Calculated properties

Crystal, Symmetry, Case, Theory, Remark, Total spin magnetic moment of the cell [μB], Largest on-site spin moment [μB]
In8P3As5, R3m, "neutral P-on-In antisite defect (site 2 of 8), 48 atoms/cell", DFT (PBEsol), doubtful, 0.222, 0.024
anatase TiO2, I41/amd, "Gd substituting for Ti, 1 in 10", DFT (PBEsol), -, 6, 6.729
Li3IrO4, P-1, "neutral Ir-on-Li antisite defect (site 2 of 2), 32 atoms/cell", LAK, "doubtful: the moment doesn't fit the electron count, so bands are partly filled on this k-mesh", 1.038, 1.169
scheelite-type ScVO4, I41/a, "Pb substituting for V, 1 in 4", DFT (LDA), doubtful, 0.000, 0.000
Cs4AuHCl2, P2/m, "Se incorporated on the Cl sublattice (site 1 of 2), substitution level 1/8", r2SCAN+rVV10, -, 1, 0.781
thortveitite-type Sc2Ge2O7, -, "W incorporated on the Sc sublattice, substitution level 1/8", r2SCAN+rVV10, -, 3, 1.638
α-quartz SiO2, -, "Sb incorporated on the Si sublattice, 11.1% Sb doping", DFT (LDA), -, 1, 0.199
WMoVSe6, -, "neutral Se vacancy (next to 1 V and 2 W) in a sheet, 27-atom cell", DFT (r2SCAN), -, 2.999, 1.454